First-principles data

Compound; Symmetry; Method; Result
In4O8Sn; C2/m; SevenNet-l3i5 (machine-learned potential); "unit cell volume 391.5 Å³; number of atoms in the cell 26"
Ag2BaCaZn2; P-3m1; LDA; "unit cell volume 138.5 Å³; number of formula units Z 1"
Ga5PSb4; Imm2; GGA-PBEsol; unit-cell volume (20 atoms) 532.8 Å³
BaCaNi2Si2; P4mm; vdW-DF3-opt2; "cell volume V 132.4 Å³; number of formula units Z 1"